First-principles data

- Ta5WLi4 [Cmmm]: r²SCAN+D3(BJ) cell volume V (20 atoms) 334.2 Å³
- Bi1 O4 Tl1 [Cmmm]: vdW-DF-cx (remark: doubtful: the cells may differ in a second way, such as a distortion that only some of them made, so their differences needn't come from the stated change) cell volume (12 atoms) 175.1 Å³
- C8 Pb1 Si7 [Pm]: GFN1-xTB (tight binding) volume of the unit cell (16 atoms) 190.4 Å³, volume per atom 11.90 Å³
- Ba1 Cu2 O3 [Cmmm]: HSE cell volume V 179.6 Å³, number of atoms in the cell 12
- S1 Se5 Te4 Ti5 [P3m1]: PBE+D3(BJ) cell volume 334.1 Å³, number of formula units Z 1, volume per atom 22.28 Å³
- CaLu2O4 [Cmcm]: r²SCAN cell volume (Z = 4) 373.0 Å³
- Mo2N [P63/mmc]: DFT-LDA unit cell volume (6 atoms) 69.25 Å³
- Cs1 Pd1 Rb1 Se2 [Imm2]: HSE volume of the conventional unit cell (10 atoms) 314.3 Å³, volume per atom 31.43 Å³
- Li2 Ni1 O4 Zr1 [C2/m]: rigid-ion Morse (force field) conventional cell volume (16 atoms) 162.5 Å³
- ordered Cd0.25Zn0.75Se0.75Te0.25 [Pmm2]: Stillinger-Weber (force field) volume of the unit cell (8 atoms) 203.1 Å³
- Mg4 N5 Re1 [I4]: GGA-PBEsol unit cell volume 203.6 Å³, number of formula units Z 2
- Ni1 Ti1 [Pnma]: r²SCAN unit cell volume (16 atoms) 215.5 Å³